Simulation summary

MgVO3 in Cmcm, P_{Mg} defect, 1 in every 6 substituted / GGA-PBEsol / calculated electronic gap between occupied and empty levels 0.388 eV
TiO2-II in Pbcn, Rh substituting for Ti, 1 in 8 / DFT-LDA / calculated electronic gap between occupied and empty levels 0.000 eV
MgAgCl3 in R-3, V_{Cl}[0] defect, 40 atoms/cell / GW (G0W0 from r2SCAN) / calculated electronic gap between occupied and empty levels 1.977 eV
In5P3Sb2 in C2, neutral P vacancy (site 2 of 2), 40-atom cell / AM05 / calculated electronic gap between occupied and empty levels 0.000 eV
cinnabar-type HgSe in P3221, Ir substituting for Hg, 1 in 12 / HSE06+D3(BJ) / calculated electronic gap between occupied and empty levels 0.000 eV
CdHg5Te6 in P1, Zn substituting for Hg (site 3 of 5), 1 in 10 / r²SCAN / calculated electronic gap between occupied and empty levels 0.000 eV
Na2AuSn3 in P6_3/mmc, Au_{Na}[0] defect (6-fold site), 24 atoms/cell / PBEsol+D3 / calculated electronic gap between occupied and empty levels 0.000 eV
CdSnSe2 in P-1, neutral Sn interstitial, 24-atom cell / DFT-LDA / calculated electronic gap between occupied and empty levels 0.000 eV
Ga2AlP2As in P1, V_{P}[0] defect (site 4 of 4), 24 atoms/cell / GGA-PBEsol / calculated electronic gap between occupied and empty levels 0.000 eV
CsNaPbF6 in P312, H_{i}[0] defect, 27 atoms/cell / r²SCAN / calculated electronic gap between occupied and empty levels 0.767 eV
ordered Mg0.5Cd1.5SnO3 in Pm, Sb_{Sn} defect (site 2 of 2), 1 in every 8 substituted / rVV10 / calculated electronic gap between occupied and empty levels 0.000 eV
rock-salt SnTe, Cd_{Sn} defect, 1 in every 16 substituted / HSE / calculated electronic gap between occupied and empty levels 0.000 eV
half-Heusler LiZnAs in F-43m, V_{As}[0] defect, 48 atoms/cell / HSE / calculated electronic gap between occupied and empty levels 0.000 eV / maximum site-projected spin moment 0.049 Bohr magnetons
Sc3BPb in R-3m, As_{Pb} defect, 1 in every 7 substituted / HSE / calculated electronic gap between occupied and empty levels 0.000 eV
MgZn6O7 in R3m, Al_{Zn} defect (site 2 of 6), 16.7% Al substitution / DFT-LDA / calculated electronic gap between occupied and empty levels 0.000 eV
ordered In0.75Ga0.25As0.5Sb0.5 in Pmm2, Te_{Sb} defect, 1 in every 8 substituted / optB88-vdW / calculated electronic gap between occupied and empty levels 0.000 eV
Sb3Te2S in P-3m1, Bi_{Sb} defect (site 2 of 3), 1 in every 18 substituted / HSE06+D3(BJ) / calculated electronic gap between occupied and empty levels 0.062 eV
Ba2SiO4 in P21/m, B substituting for Si, 1 in 8 / DD-r2SCANH / calculated electronic gap between occupied and empty levels 4.126 eV / total spin moment per cell 1 Bohr magnetons / maximum site-projected spin moment 0.646 Bohr magnetons
ordered GaP0.5As0.5 in R3 / DFT-LDA / calculated electronic gap between occupied and empty levels 0.063 eV
InCu3Ga4O8 in Pmm2, Pb_{Ga} defect (site 1 of 2), 1 in every 8 substituted / vdW-DF2 / calculated electronic gap between occupied and empty levels 0.000 eV
pyrite-type PdN2, As_{Pd} defect, 12.5% As substitution / optPBE-vdW (remark: doubtful: a missing or small moment may come from starting with too little spin, or none) / calculated electronic gap between occupied and empty levels 0.000 eV
ordered GaP0.5Sb0.5 in P1, P_{Ga}[0] defect (site 5 of 6), 24 atoms/cell / GGA-PBEsol / calculated electronic gap between occupied and empty levels 0.000 eV
La2ZnCrO6 in R-3, V_{La}[0] defect, 40 atoms/cell / HSE / calculated electronic gap between occupied and empty levels 1.727 eV / total spin moment per cell 5 Bohr magnetons / maximum site-projected spin moment 1.969 Bohr magnetons
Ge7C in Imm2 / GFN1-xTB (tight binding) / calculated electronic gap between occupied and empty levels 0.000 eV